Computed values

When ZrSi2(010) grown on WO3(001) is calculated with r²SCAN+rVV10, the shortest distance across the interface is 2.11 Å. When AuSn(10-10) grown on Pb2O3(10-1) is calculated with r²SCAN+rVV10, the shortest distance across the interface is 2.03 Å and the interface dipole Δ is -0.39 eV. When Al(110) grown on Rb2S(110), fit 3 is calculated with r²SCAN+rVV10, the shortest distance across the interface is 2.22 Å and the interface dipole Δ is 2.65 eV. We ran r²SCAN+rVV10 on Pm-3m TiTc(100) on P63/mmc BaAgP(10-10) and found that its shortest distance across the interface is 2.44 Å and its interface dipole Δ is 0.398 eV. When Mo3Te4(10-11) grown on CdP2(010) is calculated with r²SCAN+rVV10, the shortest distance across the interface is 2.58 Å and the interface dipole Δ is 0.90 eV. We ran r²SCAN+rVV10 on Sn(100) grown on Sr4As2O(110) and found that its shortest distance across the interface is 2.70 Å and its interface dipole Δ is 2.62 eV. We ran r²SCAN+rVV10 on PdCu3(110) grown on YPtSb(110) and found that its shortest distance across the interface is 2.54 Å and its interface dipole Δ is 0.69 eV. When Pd3Sn(110) grown on Cu2GeSe3(010) is calculated with r²SCAN+rVV10, the shortest distance across the interface is 2.43 Å and the interface dipole Δ is -0.44 eV. We ran r²SCAN+rVV10 on TiSb2(101) grown on NaI(100) and found that its shortest distance across the interface is 3.02 Å and its interface dipole Δ is 0.928 eV. We ran r²SCAN+rVV10 on MnPt(001) grown on Si(100) and found that its shortest distance across the interface is 2.42 Å and its interface dipole Δ is 0.04 eV. When P63/mmc Pt2B(0001) on P-62m SrAs(10-10) is calculated with r²SCAN+rVV10, the shortest distance across the interface is 2.49 Å and the interface dipole Δ is 2.68 eV. When NiAl(110) grown on rhombohedral BaTiO3(11-20) is calculated with r²SCAN+rVV10, the shortest distance across the interface is 1.81 Å and the interface dipole Δ is 1.31 eV. We ran r²SCAN+rVV10 on BaAg5(0001) grown on HfB12(111), fit 2 and found that its shortest distance across the interface is 2.26 Å. We ran r²SCAN+rVV10 on Imm2 Cu2GeTe3(010) on P-6m2 InSe(0001), fit 2 and found that its shortest distance across the interface is 3.50 Å and its interface dipole Δ is -0.0478 eV. We ran r²SCAN+rVV10 on Ag(111) grown on Sr3V2O8(0001) and found that its shortest distance across the interface is 2.65 Å and its interface dipole Δ is 2.06 eV. When Cmcm FeAl6(001) on Cmce LaOS(111) is calculated with r²SCAN+rVV10, the shortest distance across the interface is 1.78 Å and the interface dipole Δ is 2.50 eV.